mBEEF gives Fe2Pd3Ni3 [Pmmm] (biaxial ε∥ = -3%, (001) plane) a DOS within ~0.2 eV of EF of 0.585 states/eV per atom, a DOS spin polarization near EF of -56.48 % and a maximum site-projected spin moment of 3.327 μB.
DFT (r2SCAN) predicts that Y2Pt2Al [Immm] has an optical dielectric constant (real part, 633 nm) of -4.7 and an imaginary permittivity ε″ at 633 nm of 14.
PBEsol with spin–orbit coupling gives La3Ir2B2N3 [I4/mmm] a plasma frequency ωp of 2.8 eV, an RMS Fermi speed of 0.43 ×10⁶ m/s, a total DOS at the Fermi level (both spins) of 0.24 per eV per atom, a λ of 0.36, a transport EPC parameter of 0.34 and a phonon energy at which the cumulative transport electron-phonon coupling reaches half its total of 22 meV.
DFT (r2SCAN) gives Y2Rh3GaSi4 [P-4m2] a Vzz at the Y nucleus of 4.42 ×10²¹ V/m², an asymmetry parameter η of the Y EFG tensor of 0.32, a Vzz at the Ga nucleus of -3.51 ×10²¹ V/m², an asymmetry parameter η of the Ga EFG tensor of 0.00, a magnitude of CQ(Ga) of 14.5 MHz and a highest-frequency Ga NQR line of 7.26 MHz.
DFT (r2SCAN) predicts that La2ZnRuO6 [R-3] (temperature: 300 K) has a constant-volume heat capacity of 2.78 MJ/(m³ K).
hybrid DFT (HSE06) gives CaLa2ThN4 [I4/mmm] a calculated Eg of 1.12 eV.
r2SCAN+rVV10 predicts that PaI2Br2 [Pbam] has a magnetic moment per atom of 0.20 μ_B/atom.
r2SCAN+rVV10 predicts that C10H10BiBr5N2 [P-1] has a bismuth 6p occupation number per atom of 1.7, a band center ε_6p − E_VBM of occupied Bi states of -2.77 eV, a carbon 2p occupation number per atom of 2.6, a band center ε_2p − E_VBM of occupied C states of -5.42 eV, a bromine 4p occupation number per atom of 5.5 and a band center ε_4p − E_VBM of occupied Br states of -1.08 eV.
Stillinger-Weber (force field) predicts that CdZn4SSe4 [I-4m2] has a lowest zone-center optical phonon frequency (negative if imaginary) of 56.54 cm-1.
DFT (r2SCAN) predicts that interstitial sodium (Na_i) diffusion in orthorhombic YF3 (singly positive) has a migration energy barrier along the [0 1 0] direction of 1.22 eV and an upper bound for the barrier height of long-range 3-D migration of 1.84 eV.
r2SCAN+rVV10 gives Ba4As2Cl [R-3m] a mean Bader charge on barium atoms of 1.16 e, a mean Bader charge on arsenic atoms of -1.88 e and a mean Bader charge on chlorine atoms of -0.88 e.
DFT (r2SCAN) gives the CaGa2O4(110) surface [Pna21] (outermost layer half a plane of O, subsurface 2 O and Ga) a height of occupied surface states above the valence-band maximum (VBM) of 0.95 eV and an average surface stress (fxx + fyy)/2 (positive in tension) of 0.5 N/m.
DFT (r2SCAN) gives Ag2GeF7 [C2/c] an average volume of silver atoms by Bader partitioning of 18.6 Å3, an average volume of germanium atoms by Bader partitioning of 5.4 Å3 and an average volume of fluorine atoms by Bader partitioning of 14.5 Å3.
DFT (PBEsol) predicts that In11S16 [C2/m] has a shear modulus of 23 GPa and an E of 60 GPa.
HSE06+BSE predicts that ZrTiGe2O8 [I-4] has a binding energy of the lowest Q = 0 exciton of 0.626 eV, a lowest bright exciton energy of 3.744 eV and a refractive index at 589 nm including excitonic effects of 2.354.
DFT (r2SCAN) predicts that Cs2ZrTe3O12 [R-3m] has an E_above_hull of 0.0 meV per atom, a cohesive energy Ec of 4.45 eV per atom, a crystal density of 5.56 g/cm^3 and a SOC-corrected formation energy of -1.772 eV per atom.
DFT (r2SCAN) gives La4MgSi3O13 [P63] a shear modulus of 53.5 GPa, an E of 141 GPa, a Poisson ratio of 0.31, a crystal density of 5.23 g/cm^3, a bulk modulus under hydrostatic loading of 126 GPa and a universal anisotropy index (5G_V/GR + KV/KR − 6) of 0.19.
DFT (r2SCAN) predicts that AgPd(CO3)2 [P-1] has a volume per atom of 11.2 A^3/atom.
HSE06 with spin–orbit coupling predicts that conduction-band electrons in Mg(AsF6)2 [P-1] has an absolute Seebeck coefficient S(T = 900 K) at doping level N = 1e+18 cm⁻³ of -620 uV/K, an absolute Seebeck coefficient S(T = 900 K) at doping level N = 1e+19 cm⁻³ of -422 uV/K, an absolute Seebeck coefficient S(T = 900 K) at doping level N = 1e+20 cm⁻³ of -230 uV/K and an absolute Seebeck coefficient S(T = 900 K) at doping level N = 1e+21 cm⁻³ of -73 uV/K.
DFT (r2SCAN) gives Nb5RuGe2 [P-4m2] a DOS within ~0.4 eV of EF of 0.495 states/eV per atom.
DFT (r2SCAN) gives Mn2Pd3Pt7 [Fmmm] a manganese 3d occupation number per atom of 5.4, an occupied Mn 3d band center relative to the Fermi level of -3.01 eV, a palladium 4d occupation number per atom of 9.3, an occupied Pd 4d band center relative to the Fermi level of -2.92 eV, a platinum 5d occupation number per atom of 9.0 and an occupied Pt 5d band center relative to the Fermi level of -3.23 eV.
r2SCAN shifted to the HSE06 gap gives Ca3BiO3Cl3 [Pnma] a refractive index n (λ → ∞) of 1.86, an optical permittivity ε_opt of 3.48, a real part of the complex refractive index at 589 nm of 1.90, an optical birefringence (λ → ∞) of 0.023, a 589 nm birefringence of 0.025 and a constringence of 34.
PET-MAD-S 1.6 (machine-learned potential) gives BaSr3Co2Pd2N2 [Fmmm] (+1% (010) biaxial strain, out-of-plane dimension fixed) (remark: without LO-TO splitting) an ω_max(Γ) of 800 cm-1.
r2SCAN+U shifted to the HSE06 gap predicts that RbPaVO4 [Imma] has a refractive index na at 589 nm of 1.92, a refractive index at 589 nm for light polarized along b of 2.09 and a refractive index n in the crystallographic c direction at λ = 589 nm of 2.07.